First-principles data

Ho11In6Si4 [I4/mmm] by DFT-r2SCAN => bulk modulus K 73 GPa
Y₂AgGa₉ [P4/mmm] by DFT-r2SCAN => ρλ along the worst axis 23.7 ×10⁻¹⁶ Ω m²
SiC(110) [F4̄3m]/cubic BaF₂(110) interface by r2SCAN+rVV10 => ideal work of separation 1.26 J/m², smallest cross-interface atomic separation 1.71 angstrom, interfacial dipole energy 3.69 eV
Fe13Ge3 [Pm-3m], (310) surface by DFT-r2SCAN => γ_surf 2.0 J/m²
palladium dioxide (PdO₂) [P6₃mc] by rev-vdW-DF2 => GH 42.13 GPa, isotropic Young's modulus in the Voigt–Reuss–Hill (VRH) scheme 106.2 GPa, elastic constant C11 291.3 GPa, elastic constant C12 89.83 GPa, elastic constant C13 29.72 GPa
CaIn3Ga [C2/m] by DFT-r2SCAN => ratio of absorption cross-section to particle volume for a small sphere suspended in water at wavelengths of 400 to 700 nm 9.8 μm²/μm³, ratio of absorption cross-section to particle volume for a small sphere suspended in water at wavelengths of 700 to 1350 nm 2.6 μm²/μm³
RbTa(PO₄)₂ [C2/m] by DFT-r2SCAN => electron effective mass along [010] 0.68 mₑ, me*[100] 2.8 mₑ, effective electron mass along c* 20 mₑ
eulytine-type Bi₄Ge₃O₁₂(100)/orthorhombic GeAsSe(001) heterostructure by r2SCAN+rVV10 with HSE06 band edges => hole barrier from the film into the substrate -1.58 eV
LiCo₂P₂ [I4/mmm] by SevenNet-l3i5 (machine-learned potential) => softest optical mode frequency at q = 0 (negative if unstable) 209.5 1/cm
La₄Pd₃Au [Pmm2] by DFT-r2SCAN => La–Pd nearest-neighbor distance 3.04 angstrom, Pd–Au nearest-neighbor distance 3.05 angstrom
pseudowollastonite-type BaGeO3 [C2/c], at 300 K by DFT-r2SCAN => lattice thermal conductivity 2.4 W/m-K, κ_lat without phonon-isotope scattering 2.4 W/m-K, phonon thermal conductivity for a grain size of 100 nm 1.7 W/m-K, lattice contribution to the thermal diffusivity 1.3 mm²/s, isochoric heat capacity per unit volume 1.78 MJ/(m³ K), heat-capacity-weighted mean anharmonic linewidth relative to frequency (%) 3.1
KAsOF4 [P21/c] by DFT-r2SCAN => F_vib(50 K) 61 meV/atom, F_vib(100 K) 58 meV/atom, F_vib(200 K) 45 meV/atom, F_vib(298 K) 24 meV/atom, F_vib(600 K) -77 meV/atom, F_vib(1000 K) -266 meV/atom